Crystal, Space group, Method, Result
tungsten manganese phosphide (WMnP), #62, r²SCAN, Vzz(W) -12.5 ×10²¹ V/m²; quadrupole asymmetry parameter for tungsten 0.00; Vzz(Mn) -2.53 ×10²¹ V/m²; quadrupole asymmetry parameter for manganese 0.00; absolute value of the nuclear quadrupole coupling constant of manganese 20.2 MHz; highest NQR transition frequency for Mn 6.05 MHz
dimanganese nitride (Mn₂N), #136, r²SCAN, Vzz(Mn) 5.46 ×10²¹ V/m²; quadrupole asymmetry parameter for manganese 0.67; absolute value of the nuclear quadrupole coupling constant of manganese 43.6 MHz; highest NQR transition frequency for Mn 12.2 MHz; Vzz(N) -0.03 ×10²¹ V/m²